HfTi2SnC4 (P3m1, No. 156)
functional: BEEF-vdW
remark: without LO-TO splitting
highest optical phonon frequency at Γ: 676 1/cm

Sr3Bi2Te2S4 (R-3m, No. 166), at 300 K
functional: r2SCAN+rVV10
50% quantile of the κL-weighted phonon frequency distribution for a 100 nm grain size: 48 1/cm
90% quantile of the κL-weighted phonon frequency distribution for a 100 nm grain size: 121 1/cm

VCrMn4Co6B6 (Amm2)
functional: r2SCAN+DMFT at 600 K with a fixed double counting
share of the density of states projected onto magnetic ions at the poorer gap edge in dynamical mean-field theory (0 if there is no gap or a wide band sets it): 0.00 %

YTe3 (Cmcm)
functional: r2SCANh
unit-cell parameter a: 4.312 Å
b lattice parameter: 26.203 Å
lattice parameter c: 4.335 Å

CuBeP (P4/nmm)
functional: DFT-HSE06
calculated VBM–CBM gap: 1.27 eV

ZnPt3O6 (Cmmm, No. 65)
functional: DFT-r2SCAN
average net Bader charge per Zn atom: 1.37 e
average net Bader charge per Pt atom: 1.40 e
average net Bader charge per O atom: -0.93 e

Ba2VN3 (Cmce), interstitial N
functional: r2SCAN with HSE06 band edges
remark: further charges may be stable
(0/-) thermodynamic transition level above the valence band edge: 1.73 eV
(0/-) thermodynamic transition level below the conduction band edge: 0.67 eV

Cu2MgGeSe4 (I-42m, No. 121)
functional: DFT-r2SCAN
elastic constant C11: 85.4 GPa
elastic constant C12: 55.6 GPa
elastic constant C13: 52.3 GPa
elastic constant C33: 80.4 GPa
elastic constant C44: 34.6 GPa
elastic constant C66: 35.7 GPa

InGa4N2As3 (R3m), +1.2% uniaxial strain along [11-20]
functional: PET-MAD-S 1.6 (machine-learned potential)
elastic strain energy: 0.601 meV per atom
σ_uniaxial (tensile > 0): 0.911 GPa

Ba2ZnSnS5 (Cmc2_1, No. 36)
functional: r2SCAN+rVV10
electron mass parallel to the a-axis: 0.27 m₀
b-axis electron effective mass: 0.35 m₀
electron effective mass along c: 0.49 m₀

Mn2Au3Al (P4mm, No. 99)
functional: optB88-vdW
calculated VBM–CBM gap: 0.00 eV

YRuIr (Imma, No. 74)
functional: DFT-HSE06
calculated VBM–CBM gap: 0.00 eV

Ag2O3 (silver(III) oxide) (Fdd2, No. 43), vacant O site, site 16b at 0.02 0.33 0.12, in equilibrium with the phases into which the crystal would decompose
functional: r2SCAN with HSE06 band edges
remark: further charges may be stable
defect formation energy E^f for a mid-gap Fermi level: 0.39 eV

Au6ZnBi (P4/mmm, No. 123)
functional: DFT-r2SCAN
average net Bader charge per Au atom: -0.24 e
average net Bader charge per Zn atom: 0.73 e
average net Bader charge per Bi atom: 0.68 e

I41/amd YSi2(001) on P-4m2 InGaP2(001) [zincblende (100)]
functional: r2SCAN+rVV10
remark: this method failed a lab check: work of separation
work of separation W_sep: 1.40 J m-2

WRh3 on c-BN(001)
functional: r2SCAN with HSE06 band edges
remark: this method failed its lab check
electron Schottky barrier: 3.28 eV
hole Schottky barrier: 2.50 eV

cubic perovskite BaMoO3 (Pm-3m, No. 221), +1% uniaxial strain along [001], other dimensions held
functional: WC
D(E) averaged from about 0.2 eV below to about 0.2 eV above EF: 0.375 states/eV per atom
elastic strain energy: 1.196 meV per atom
σ_uniaxial (tensile > 0): 3.034 GPa

a-Ge37As29Se34
functional: DFT-r2SCAN
remark: a learned potential made the glass
static relative permittivity εr: 17.6

SrPb4Se5 (Immm, No. 71)
functional: DFT-PBEsol
polycrystalline transverse sound velocity: 1.930 km s⁻¹
ΘD (elastic): 208.7 K

Hf5Se4 (I4/m), on the lattice of Hf5Te4
functional: vdW-DF2
D(E) averaged from about 0.2 eV below to about 0.2 eV above EF: 0.637 states/eV per atom

Sr2Cu (Pnma, No. 62)
functional: r2SCAN+rVV10
cohesive energy: 2.69 eV/atom
crystallographic density Dx: 3.49 g/cm³

Sr2ZnSn3 (P6_3/mmc, No. 194), (10-14) slab
functional: DFT-r2SCAN
surface energy γ: 0.66 J m-2

InAl3P2As2 (R3m, No. 160), -1% biaxial strain in the (0001) plane
functional: DFT-r2SCAN
strain along the (0001) plane normal: 0.523 %

ZrPdAs (Pmmn, No. 59)
functional: DFT-r2SCAN
maximum ρλ over the transport axes: 56.8 ×10⁻¹⁶ Ω m²